LiS$_{8}$ (space group Cm, No. 8) (external pressure of 3 GPa) was studied in HSE, where its density of states within about 0.2 eV of the Fermi level equals 0.140 states/eV per atom.
Within r2SCAN+rVV10, La4SbTeSe2 (space group Imma) is found to have a permittivity at 633 nm (ε1) of 4.1 and a permittivity at 633 nm (ε2) of 3.5.